DFT results

Compound, Theory, Remark, Result
melt-quenched amorphous Si₆₇N₃₃ (2.723 g/cc), r2SCAN+rVV10, a learned potential made the glass; this method failed its lab check; its conductivities tend to be low, κAF(600 K) 1.04 W/m·K
melt-quenched amorphous Si₄₃N₂₉H₂₈ (2.331 g/cc), r2SCAN+rVV10, a learned potential made the glass; this method failed its lab check; its conductivities tend to be low, κAF(100 K) 0.360 W/m·K; κAF(150 K) 0.518 W/m·K; κAF(200 K) 0.629 W/m·K; κAF(250 K) 0.709 W/m·K; κAF(400 K) 0.848 W/m·K; κAF(500 K) 0.895 W/m·K
melt-quenched amorphous 21.3Ga₂O₃–20.6In₂O₃–41.1SnO₂–17ZnO (mol%), r2SCAN+rVV10, a learned potential made the glass; this method failed its lab check; its conductivities tend to be low, κAF(100 K) 0.457 W/m·K; κAF(150 K) 0.605 W/m·K; κAF(200 K) 0.707 W/m·K; κAF(250 K) 0.777 W/m·K; κAF(400 K) 0.885 W/m·K; κAF(500 K) 0.918 W/m·K
melt-quenched amorphous 52HfO₂–48TiO₂ (mol%), r2SCAN+rVV10, a learned potential made the glass; this method failed its lab check; its conductivities tend to be low, κAF(600 K) 1.11 W/m·K
melt-quenched amorphous 26.1Al₂O₃–39.2SiO₂–30.1MgO–4.6P₂O₅ (mol%), r2SCAN+rVV10, a learned potential made the glass; this method failed its lab check; its conductivities tend to be low, κAF(600 K) 1.34 W/m·K
melt-quenched amorphous 33.3Bi₂O₃–66.7ZrO₂ (mol%), r2SCAN+rVV10, a learned potential made the glass; the cells have voids; this method failed its lab check; its conductivities tend to be low, κAF(600 K) 0.762 W/m·K
melt-quenched amorphous Ge₁₈Se₈₂, r2SCAN+rVV10, a learned potential made the glass; this method failed its lab check; its conductivities tend to be low, κAF(100 K) 0.120 W/m·K; κAF(150 K) 0.127 W/m·K; κAF(200 K) 0.130 W/m·K; κAF(250 K) 0.132 W/m·K; κAF(400 K) 0.133 W/m·K; κAF(500 K) 0.134 W/m·K
melt-quenched amorphous 37.9Ta₂O₅–62.1HfO₂ (mol%), r2SCAN+rVV10, a learned potential made the glass; this method failed its lab check; its conductivities tend to be low, κAF(100 K) 0.373 W/m·K; κAF(150 K) 0.502 W/m·K; κAF(200 K) 0.598 W/m·K; κAF(250 K) 0.670 W/m·K; κAF(400 K) 0.795 W/m·K; κAF(500 K) 0.836 W/m·K